Within r2SCAN+U, K2Fe(SeO4)2·2H2O [P-1] is found to have a zz component of the Se electric-field-gradient tensor in its principal axis system of -2.75 ×10²¹ V/m² and an asymmetry parameter of the electric field gradient at Se of 0.90.

BaLaAuTe2Se [#63] was studied in r2SCAN+rVV10, where its zz component of the Ba electric-field-gradient tensor in its principal axis system equals -1.82 ×10²¹ V/m², its asymmetry parameter of the electric field gradient at Ba equals 0.02, its size of the Ba NMR quadrupolar coupling CQ equals 10.4 MHz, its highest nuclear quadrupole resonance frequency of barium equals 5.19 MHz, its zz component of the La electric-field-gradient tensor in its principal axis system equals -3.66 ×10²¹ V/m² and its asymmetry parameter of the electric field gradient at La equals 0.35.

RbAgScCl6 [#5] was studied in r2SCAN+rVV10, where its zz component of the Sc electric-field-gradient tensor in its principal axis system equals -1.87 ×10²¹ V/m², its asymmetry parameter of the electric field gradient at Sc equals 0.74, its size of the Sc NMR quadrupolar coupling CQ equals 9.93 MHz and its highest nuclear quadrupole resonance frequency of scandium equals 2.00 MHz.

Y6RhTe5 [C2/m] was studied in r2SCAN+rVV10, where its zz component of the Rh electric-field-gradient tensor in its principal axis system equals 5.56 ×10²¹ V/m² and its asymmetry parameter of the electric field gradient at Rh equals 0.59.

C17H15BrO4 [#7] was studied in r2SCAN+rVV10, where its zz component of the Br electric-field-gradient tensor in its principal axis system equals 76.3 ×10²¹ V/m², its asymmetry parameter of the electric field gradient at Br equals 0.11, its size of the Br NMR quadrupolar coupling CQ equals 569 MHz and its highest nuclear quadrupole resonance frequency of bromine equals 285 MHz.

Within r2SCAN meta-GGA, ScZr14Ti [#38] is found to have a zz component of the Sc electric-field-gradient tensor in its principal axis system of -0.51 ×10²¹ V/m², an asymmetry parameter of the electric field gradient at Sc of 0.41, a size of the Sc NMR quadrupolar coupling CQ of 2.69 MHz, a highest nuclear quadrupole resonance frequency of scandium of 0.567 MHz, a zz component of the Ti electric-field-gradient tensor in its principal axis system of -0.81 ×10²¹ V/m² and an asymmetry parameter of the electric field gradient at Ti of 0.36.

KSn2P2 [#166] was studied in r2SCAN+rVV10, where its zz component of the K electric-field-gradient tensor in its principal axis system equals -1.71 ×10²¹ V/m², its asymmetry parameter of the electric field gradient at K equals 0.00, its size of the K NMR quadrupolar coupling CQ equals 2.49 MHz, its highest nuclear quadrupole resonance frequency of potassium equals 1.25 MHz, its zz component of the Sn electric-field-gradient tensor in its principal axis system equals -5.53 ×10²¹ V/m² and its asymmetry parameter of the electric field gradient at Sn equals 0.00.

Y2Rh5CuB2 [P4/mbm] was studied in r2SCAN meta-GGA, where its zz component of the B electric-field-gradient tensor in its principal axis system equals 0.35 ×10²¹ V/m², its asymmetry parameter of the electric field gradient at B equals 0.65, its size of the B NMR quadrupolar coupling CQ equals 0.344 MHz and its highest nuclear quadrupole resonance frequency of boron equals 0.184 MHz.

LiGe2O2(AsO4) [#15] was studied in r2SCAN meta-GGA, where its zz component of the Li electric-field-gradient tensor in its principal axis system equals -0.069 ×10²¹ V/m², its asymmetry parameter of the electric field gradient at Li equals 0.33, its size of the Li NMR quadrupolar coupling CQ equals 0.066 MHz, its highest nuclear quadrupole resonance frequency of lithium equals 0.034 MHz, its zz component of the Ge electric-field-gradient tensor in its principal axis system equals -5.87 ×10²¹ V/m² and its asymmetry parameter of the electric field gradient at Ge equals 0.49.

Ca3Rh2Zn [R-3c] was studied in r2SCAN meta-GGA, where its zz component of the Ca electric-field-gradient tensor in its principal axis system equals 2.76 ×10²¹ V/m², its asymmetry parameter of the electric field gradient at Ca equals 0.16, its size of the Ca NMR quadrupolar coupling CQ equals 2.72 MHz, its highest nuclear quadrupole resonance frequency of calcium equals 0.581 MHz, its zz component of the Rh electric-field-gradient tensor in its principal axis system equals -5.54 ×10²¹ V/m² and its asymmetry parameter of the electric field gradient at Rh equals 0.00.

Within r2SCAN+U, Mn2NbV3O12 [#6] is found to have a zz component of the Nb electric-field-gradient tensor in its principal axis system of 8.32 ×10²¹ V/m², an asymmetry parameter of the electric field gradient at Nb of 0.19, a size of the Nb NMR quadrupolar coupling CQ of 64.4 MHz and a highest nuclear quadrupole resonance frequency of niobium of 10.7 MHz.

Within r2SCAN+rVV10, Cs2ThPo3 [C2/m] is found to have a zz component of the Th electric-field-gradient tensor in its principal axis system of -2.10 ×10²¹ V/m², an asymmetry parameter of the electric field gradient at Th of 0.38, a size of the Th NMR quadrupolar coupling CQ of 158 MHz and a highest nuclear quadrupole resonance frequency of thorium of 46.2 MHz.

Within r2SCAN+rVV10, Tl2GaCl3 [#71] is found to have a zz component of the Tl electric-field-gradient tensor in its principal axis system of 2.11 ×10²¹ V/m², an asymmetry parameter of the electric field gradient at Tl of 0.39, a zz component of the Ga electric-field-gradient tensor in its principal axis system of 1.31 ×10²¹ V/m², an asymmetry parameter of the electric field gradient at Ga of 0.46, a size of the Ga NMR quadrupolar coupling CQ of 5.42 MHz and a highest nuclear quadrupole resonance frequency of gallium of 2.80 MHz.

La3Mg4Pt4 [#71] was studied in r2SCAN meta-GGA, where its zz component of the Mg electric-field-gradient tensor in its principal axis system equals -0.64 ×10²¹ V/m², its asymmetry parameter of the electric field gradient at Mg equals 0.57, its size of the Mg NMR quadrupolar coupling CQ equals 3.07 MHz and its highest nuclear quadrupole resonance frequency of magnesium equals 0.871 MHz.

Within r2SCAN+rVV10, 4H-SnSe2 [#186] is found to have a zz component of the Sn electric-field-gradient tensor in its principal axis system of 0.017 ×10²¹ V/m² and an asymmetry parameter of the electric field gradient at Sn of 0.00.

CaTi2Bi2O [#123] was studied in r2SCAN meta-GGA, where its zz component of the Ca electric-field-gradient tensor in its principal axis system equals 0.21 ×10²¹ V/m², its asymmetry parameter of the electric field gradient at Ca equals 0.69, its size of the Ca NMR quadrupolar coupling CQ equals 0.210 MHz, its highest nuclear quadrupole resonance frequency of calcium equals 0.043 MHz, its zz component of the Ti electric-field-gradient tensor in its principal axis system equals 7.98 ×10²¹ V/m² and its asymmetry parameter of the electric field gradient at Ti equals 0.39.

MgCuAu4 [#12] was studied in r2SCAN meta-GGA, where its zz component of the Mg electric-field-gradient tensor in its principal axis system equals -0.41 ×10²¹ V/m², its asymmetry parameter of the electric field gradient at Mg equals 0.99, its size of the Mg NMR quadrupolar coupling CQ equals 1.97 MHz, its highest nuclear quadrupole resonance frequency of magnesium equals 0.523 MHz, its zz component of the Cu electric-field-gradient tensor in its principal axis system equals -1.27 ×10²¹ V/m² and its asymmetry parameter of the electric field gradient at Cu equals 0.92.

Within r2SCAN+rVV10, C10H5IO3 [#2] is found to have a zz component of the I electric-field-gradient tensor in its principal axis system of 113 ×10²¹ V/m², an asymmetry parameter of the electric field gradient at I of 0.09, a size of the I NMR quadrupolar coupling CQ of 1878 MHz and a highest nuclear quadrupole resonance frequency of iodine of 562 MHz.

Within r2SCAN meta-GGA, YNi4Pt [#216] is found to have a zz component of the Y electric-field-gradient tensor in its principal axis system of 0.00 ×10²¹ V/m², a zz component of the Ni electric-field-gradient tensor in its principal axis system of 1.02 ×10²¹ V/m², an asymmetry parameter of the electric field gradient at Ni of 0.00, a size of the Ni NMR quadrupolar coupling CQ of 3.98 MHz, a highest nuclear quadrupole resonance frequency of nickel of 1.99 MHz and a zz component of the Pt electric-field-gradient tensor in its principal axis system of 0.00 ×10²¹ V/m².

CuNiFeF6 [#102] was studied in r2SCAN+U, where its zz component of the Cu electric-field-gradient tensor in its principal axis system equals 23.6 ×10²¹ V/m², its asymmetry parameter of the electric field gradient at Cu equals 0.22, its size of the Cu NMR quadrupolar coupling CQ equals 125 MHz, its highest nuclear quadrupole resonance frequency of copper equals 63.3 MHz, its zz component of the Ni electric-field-gradient tensor in its principal axis system equals -4.05 ×10²¹ V/m² and its asymmetry parameter of the electric field gradient at Ni equals 0.05.

Within r2SCAN meta-GGA, Y5Ni3 [#193] is found to have a zz component of the Ni electric-field-gradient tensor in its principal axis system of 2.70 ×10²¹ V/m², an asymmetry parameter of the electric field gradient at Ni of 0.53, a size of the Ni NMR quadrupolar coupling CQ of 10.6 MHz and a highest nuclear quadrupole resonance frequency of nickel of 5.52 MHz.

Na2CaMnAl2(PO4)2(OH)2F4 [#2] was studied in r2SCAN+U, where its zz component of the H electric-field-gradient tensor in its principal axis system equals 3.51 ×10²¹ V/m², its asymmetry parameter of the electric field gradient at H equals 0.08, its size of the H NMR quadrupolar coupling CQ equals 0.243 MHz, its highest nuclear quadrupole resonance frequency of hydrogen equals 0.187 MHz, its zz component of the P electric-field-gradient tensor in its principal axis system equals 0.83 ×10²¹ V/m² and its asymmetry parameter of the electric field gradient at P equals 0.32.

LaNiSb2 [I4/mmm] was studied in r2SCAN meta-GGA, where its zz component of the La electric-field-gradient tensor in its principal axis system equals -1.14 ×10²¹ V/m², its asymmetry parameter of the electric field gradient at La equals 0.00, its size of the La NMR quadrupolar coupling CQ equals 5.69 MHz, its highest nuclear quadrupole resonance frequency of lanthanum equals 1.22 MHz, its zz component of the Ni electric-field-gradient tensor in its principal axis system equals 0.54 ×10²¹ V/m² and its asymmetry parameter of the electric field gradient at Ni equals 0.00.

Within r2SCAN meta-GGA, LaScPd6 [#123] is found to have a zz component of the La electric-field-gradient tensor in its principal axis system of -1.84 ×10²¹ V/m², an asymmetry parameter of the electric field gradient at La of 0.00, a size of the La NMR quadrupolar coupling CQ of 9.16 MHz, a highest nuclear quadrupole resonance frequency of lanthanum of 1.96 MHz, a zz component of the Sc electric-field-gradient tensor in its principal axis system of -0.14 ×10²¹ V/m² and an asymmetry parameter of the electric field gradient at Sc of 0.00.

Within r2SCAN+rVV10, Fr5PaO5 [#12] is found to have a zz component of the Pa electric-field-gradient tensor in its principal axis system of 73.8 ×10²¹ V/m² and an asymmetry parameter of the electric field gradient at Pa of 0.07.

VSn2 [Fddd] was studied in r2SCAN meta-GGA, where its zz component of the V electric-field-gradient tensor in its principal axis system equals -3.56 ×10²¹ V/m², its asymmetry parameter of the electric field gradient at V equals 0.10, its size of the V NMR quadrupolar coupling CQ equals 4.47 MHz and its highest nuclear quadrupole resonance frequency of vanadium equals 0.957 MHz.

Ba7Bi2SbO2 [#139] was studied in r2SCAN+rVV10, where its zz component of the Bi electric-field-gradient tensor in its principal axis system equals -11.9 ×10²¹ V/m², its asymmetry parameter of the electric field gradient at Bi equals 0.00, its size of the Bi NMR quadrupolar coupling CQ equals 121 MHz, its highest nuclear quadrupole resonance frequency of bismuth equals 20.2 MHz, its zz component of the O electric-field-gradient tensor in its principal axis system equals 2.42 ×10²¹ V/m² and its asymmetry parameter of the electric field gradient at O equals 0.00.

Within r2SCAN+U, CuTa2O6 [#71] is found to have a zz component of the Ta electric-field-gradient tensor in its principal axis system of -29.5 ×10²¹ V/m², an asymmetry parameter of the electric field gradient at Ta of 0.24, a size of the Ta NMR quadrupolar coupling CQ of 2258 MHz and a highest nuclear quadrupole resonance frequency of tantalum of 481 MHz.

C8H14ClN3O4 [#2] was studied in r2SCAN+rVV10, where its zz component of the Cl electric-field-gradient tensor in its principal axis system equals 4.31 ×10²¹ V/m², its asymmetry parameter of the electric field gradient at Cl equals 0.37, its size of the Cl NMR quadrupolar coupling CQ equals 8.51 MHz and its highest nuclear quadrupole resonance frequency of chlorine equals 4.35 MHz.

Fe4Zn [#69] was studied in r2SCAN meta-GGA, where its zz component of the Zn electric-field-gradient tensor in its principal axis system equals -3.68 ×10²¹ V/m², its asymmetry parameter of the electric field gradient at Zn equals 0.40, its size of the Zn NMR quadrupolar coupling CQ equals 10.8 MHz and its highest nuclear quadrupole resonance frequency of zinc equals 3.16 MHz.

Within r2SCAN+U, Sr2BiNiO6 [#14] is found to have a zz component of the Sr electric-field-gradient tensor in its principal axis system of -4.42 ×10²¹ V/m², an asymmetry parameter of the electric field gradient at Sr of 0.58, a size of the Sr NMR quadrupolar coupling CQ of 32.6 MHz, a highest nuclear quadrupole resonance frequency of strontium of 5.29 MHz, a zz component of the Bi electric-field-gradient tensor in its principal axis system of -21.9 ×10²¹ V/m² and an asymmetry parameter of the electric field gradient at Bi of 0.10.

Within r2SCAN meta-GGA, SrNbO3 [Cmcm] is found to have a zz component of the Sr electric-field-gradient tensor in its principal axis system of -6.81 ×10²¹ V/m², an asymmetry parameter of the electric field gradient at Sr of 0.10, a size of the Sr NMR quadrupolar coupling CQ of 50.2 MHz, a highest nuclear quadrupole resonance frequency of strontium of 8.36 MHz, a zz component of the Nb electric-field-gradient tensor in its principal axis system of -5.32 ×10²¹ V/m² and an asymmetry parameter of the electric field gradient at Nb of 0.83.